Q: What does DFT (PBEsol) give for LiAg4 (Immm)?
A: The conventional cell volume (10 atoms) is 162.2 Å³.

Q: What does MACE-MPA-0+D3(BJ) (machine-learned potential) give for monoclinic In2AlP3 (Cc, no. 9)?
A: The conventional cell volume is 572.4 Å³ and the number of formula units Z is 4.